## Rh2Pd (space group Immm)
PBEsol+DMFT results
Sommerfeld constant: 15.825 mJ/(mol K²)

## Ir3Rh4Mn2 (space group C2/m)
r2SCAN results
energy above hull (E_hull): 8 meV/atom
cohesive energy per atom: 5.72 eV atom⁻¹
DOS(EF): 0.94 per eV per atom
bare Sommerfeld coefficient: 19.98 mJ/(mol K²)
theoretical density: 14.66 g/cc
energy of formation including the spin-orbit interaction: -0.221 eV atom⁻¹

## Mg2BaP2 (space group Fddd)
PBEsol results
lowest zone-center optical phonon frequency (negative if imaginary): 38.29 cm-1
average linear thermal expansion coefficient at 300 K: 12.04 ×10⁻⁶ K⁻¹
Gruneisen gamma at 300 K: 1.256
constant-pressure heat capacity at 300 K: 114.90 J/(mol K)
entropy S at T = 298.15 K: 156.65 J/(mol K)

## Ni2Ti6N (space group C2/m)
r2SCAN results
energy above hull (E_hull): 33 meV/atom
cohesive energy per atom: 5.35 eV atom⁻¹
DOS(EF): 0.80 per eV per atom
bare Sommerfeld coefficient: 16.92 mJ/(mol K²)
theoretical density: 5.51 g/cc

## Ba3Si6O9N4 (space group P3)
r2SCAN results
constant-volume heat capacity at 50 K: 66 J/(mol K)
constant-volume heat capacity at 100 K: 150 J/(mol K)
constant-volume heat capacity at 200 K: 275 J/(mol K)
constant-volume heat capacity at 298 K: 356 J/(mol K)
constant-volume heat capacity at 600 K: 475 J/(mol K)
constant-volume heat capacity at 1000 K: 519 J/(mol K)

## K2P3 (space group Fmmm)
r2SCAN+rVV10 results
phonon contribution to the entropy (T = 50 K): 22.0 J/(mol K)
phonon contribution to the entropy (T = 100 K): 63.5 J/(mol K)
phonon contribution to the entropy (T = 200 K): 126.0 J/(mol K)
phonon contribution to the entropy (T = 298 K): 169.5 J/(mol K)
phonon contribution to the entropy (T = 600 K): 252.0 J/(mol K)
phonon contribution to the entropy (T = 1000 K): 314.5 J/(mol K)

## Sc2O2Te (space group P-3m1)
PET-OMAD-S (machine-learned potential) results
lowest zone-center optical phonon frequency (negative if imaginary): 111.2 cm-1
average linear thermal expansion coefficient at 300 K: 10.72 ×10⁻⁶ K⁻¹
linear thermal expansion coefficient perpendicular to the c axis at 300 K: 5.845 ×10⁻⁶ K⁻¹
CTE ∥ c at 300 K: 20.48 ×10⁻⁶ K⁻¹
Gruneisen gamma at 300 K: 1.742
constant-pressure heat capacity at 300 K: 107.45 J/(mol K)

## Zn4AgNi (space group C2/m), (100) surface, thickness t = 4.3 Å
PBEsol+DMFT results
Sommerfeld constant: 8.286 mJ/(mol K²)